{"compound": "PuMoB4", "space_group": "Pbam", "method": "r2SCAN meta-GGA", "ΔEf [eV atom⁻¹]": -0.57}
{"compound": "Sc2Pd5Al", "space_group": "Pbam", "method": "r2SCAN meta-GGA", "ΔEf [eV atom⁻¹]": -0.93}
{"compound": "Y2InC", "space_group": "R-3m", "method": "LAK", "ΔEf [eV atom⁻¹]": -0.52}
{"compound": "PbB2Br8", "space_group": "C2/c", "method": "r2SCAN+rVV10", "ΔEf [eV atom⁻¹]": -0.67}